First-principles data

Q: What does PBEsol+D3(BJ) give for Ba2ZnNAs (P2_1/m)?
A: The volume of the unit cell (Z = 2) is 244.0 Å³.

Task: estimate the r2SCAN+D3(BJ) result for C10H8BrN3O2 (P2_1/m).
Answer: volume of the unit cell 508.7 Å³, number of formula units Z 2 and volume per atom 10.60 Å³

Task: estimate the r2SCAN+rVV10 result for KNa2PS4 (I-42m).
Answer: conventional cell volume 390.1 Å³ and number of atoms in the cell 16

Task: estimate the GGA-PBEsol result for In3BP3Sb (P3m1).
Answer: conventional cell volume (8 atoms) 189.5 Å³

Task: estimate the r²SCAN result for B3 BeTe.
Answer: unit cell volume (8 atoms) 181.2 Å³ and volume per atom 22.65 Å³

Task: estimate the r2SCAN+rVV10 result for NiCoO3 (R3).
Answer: conventional cell volume (hexagonal axes, Z = 6) 257.7 Å³ and volume per atom 8.590 Å³

Task: estimate the r²SCAN result for HfVO4 (I41md).
Answer: unit cell volume (Z = 4) 268.1 Å³

Q: What does GGA-PBE give for Cs3MgCl5 (I4/mcm)?
A: The unit-cell volume is 1376 Å³ and the number of atoms in the cell is 36.

Q: What does HSEsol give for L21 Ni2NbGa?
A: The volume of the unit cell (Z = 4) is 203.0 Å³.

Task: estimate the GGA-PBE result for Cs2AuGaI6 (P4/mmm).
Answer: unit cell volume (Z = 1) 406.6 Å³

Q: What does GGA-PBEsol give for Ga3BP4 (Amm2)?
A: The volume of the conventional unit cell (Z = 2) is 284.6 Å³.

Task: estimate the MEAM (force field) result for Fe7Al (I4/mmm).
Answer: unit-cell volume 190.8 Å³ and number of formula units Z 2

Task: estimate the HSEsol result for CsCu2I3 (Cmcm).
Answer: unit cell volume (Z = 4) 823.0 Å³

Task: estimate the CHGNet 0.3.0 (machine-learned potential) result for ZrGeO4 (Pmn2_1).
Answer: volume of the conventional unit cell (12 atoms) 138.0 Å³

Q: What does r2SCAN+rVV10 give for TlNbOBr4 (C2)?
A: The volume of the conventional unit cell (14 atoms) is 378.4 Å³.

Task: estimate the r²SCAN result for ScSiS (P4/nmm).
Answer: unit cell volume 104.0 Å³ and number of atoms in the cell 6